First-principles data

VMoO5 (vanadyl molybdate) (Amm2)
functional: CHGNet 0.3.0 (machine-learned potential)
conventional cell volume: 184.2 Å³
number of atoms in the cell: 14

TiW2NiSi4 (Pm)
functional: DFT (PBEsol)
cell volume (Z = 1): 108.2 Å³
volume per atom: 13.52 Å³

BaFe2ZrO6 (R3)
functional: PET-OMat-S (machine-learned potential)
unit cell volume (hexagonal axes, Z = 3): 386.2 Å³
volume per atom: 12.87 Å³

Rh4 Sc11 (Fm-3m)
functional: r2SCAN meta-GGA
unit-cell volume: 2395 Å³
number of atoms in the cell: 120

Ba1 Ge2 Ni1 (R-3m)
functional: PET-OMat-S (machine-learned potential)
unit-cell volume (hexagonal axes, 12 atoms): 271.3 Å³

Bi2 S1 Sb2 Se5 (C2/m)
functional: PBE+D3(BJ)
cell volume (20 atoms): 534.7 Å³
volume per atom: 26.73 Å³

Al1 Ga1 P2 (Cm)
functional: PET-MAD-S 1.6 (machine-learned potential)
unit cell volume: 489.2 Å³
number of formula units Z: 6
volume per atom: 20.39 Å³

La2GeCN4F2 (C2/m)
functional: PET-MAD-S 1.6 (machine-learned potential)
unit-cell volume: 299.5 Å³
number of formula units Z: 2

CoSiGe (F-43m)
functional: DFT (PBEsol)
unit-cell volume (12 atoms): 161.9 Å³

Nb1 O4 Ta1 (P-42_1m)
functional: PET-OMat-S (machine-learned potential)
unit cell volume: 145.5 Å³
number of formula units Z: 2

Ni4 Sn2 Y1 Zn1 (R-3m)
functional: r2SCAN+rVV10
cell volume V (hexagonal axes, 24 atoms): 375.6 Å³
volume per atom: 15.65 Å³

B1 Ni1 Rh1 (Pnma)
functional: r2SCAN meta-GGA
cell volume V: 117.5 Å³
number of formula units Z: 4